DFT results

Task: estimate the r2SCAN+rVV10 result for Ag3AsSe4 [P-43m].
Answer: density of states at the Fermi energy 0.32 per eV per atom

Q: What does DFT-r2SCAN give for La6RhPd5 [Immm, no. 71]?
A: The mean ε2 over 800–2500 nm (interband only, no Drude term) is 9.3.

Q: What does r2SCAN+rVV10 give for Sr5Pd2Bi5 [C2/m, no. 12]?
A: The shear modulus μ is 22.6 GPa, the modulus of elasticity is 57.6 GPa, the Poisson ratio (ν) is 0.28, the density ρ is 7.43 g/cc, the hydrostatic bulk modulus is 41.3 GPa and the A^U is 0.38.

Q: What does DFT-PBEsol give for a (101) surface slab of Ti4SiBi2 (slab thickness of about 9 Å, indexed in the ordered cell, Ti atoms nearest the surface replaced with Hf)?
A: The nearest-neighbor distance averaged over all atoms is 2.615 Å, the thickness excluding van der Waals radii is 7.771 Å and the distance from a substituted site to the nearest host atom in the film is 2.571 Å.

Task: estimate the DFT-r2SCAN result for YPt4CuGa2 [R-3m, no. 166].
Answer: elastic constant C11 253 GPa, elastic constant C12 153 GPa, elastic constant C13 110 GPa, elastic constant C33 154 GPa, elastic constant C44 44.7 GPa and elastic constant C14 -18.0 GPa

Task: estimate the DFT-r2SCAN result for interstitial Ag diffusion in hexagonal BN [P6_3/mmc, no. 194] (q=+1).
Answer: energy barrier for migration within the (0 0 1) plane 0.02 eV

Task: estimate the DFT-HSE06 result for CdNi2AsO6 [P1, no. 1].
Answer: max abs(m) in Ni atomic spheres 1.69 Bohr magnetons

Task: estimate the HSE03 result for PuNiC2 [Amm2, no. 38].
Answer: net magnetic moment μ 1.3 μ_B/atom

Task: estimate the r2SCAN+rVV10 result for Tl2HfCl4F2 [C2/m, no. 12].
Answer: E_form -2.3 eV/atom

Q: What does r2SCAN+U give for CsMn2V2O7Cl [Pma2, no. 28] (for T = 300 K)?
A: The volumetric specific heat at constant volume is 1.92 MJ/(m³ K).

Task: estimate the DFT-r2SCAN result for Nb3TiC2Sn2 [P3m1, no. 156].
Answer: 300 K lattice-scattering resistivity in the basal plane 15.72 micro-ohm cm, c-axis resistivity due to electron-phonon scattering at 300 K 73.77 micro-ohm cm, λe-ph 0.443 and electron mean free path at 300 K 6.474 nm

Q: What does DFT-r2SCAN give for K2IrCl5·H2O [Pnma, no. 62]?
A: The root-mean-square displacement of K along one axis at 0 K is 0.072 Å, the root-mean-square displacement of Ir along one axis at 0 K is 0.036 Å, the root-mean-square displacement of O along one axis at 0 K is 0.070 Å, the root-mean-square displacement of H along one axis at 0 K is 0.145 Å and the root-mean-square displacement of Cl along one axis at 0 K is 0.063 Å.

Q: What does DFT-r2SCAN give for neutral antisite Ru on the W sublattice in RuWO5 [Pmma, no. 51] (28-atom supercell, elemental reference states) (remark: doubtful)?
A: The E_f is 5.7 eV.

Task: estimate the r2SCAN+rVV10 result for ordered Cd0.25Zn0.75Se [P-43m, no. 215].
Answer: density ρ 5.44 g/cc, decomposition energy (negative if stable) 14 meV per atom and atomization energy per atom 2.94 eV/atom

Task: estimate the DFT-r2SCAN result for Au6Zn2Ge [C2/m].
Answer: Au-5d N(EF) per eV per Au atom 0.078, Zn-3d N(EF) per eV per Zn atom 0.005, Ge-4s N(EF) per eV per Ge atom 0.074 and Ge-4p N(EF) per eV per Ge atom 0.46

Q: What does DFT-r2SCAN give for ScHf4Ti [C2, no. 5]?
A: The density of states at the Fermi energy is 0.64 per eV per atom.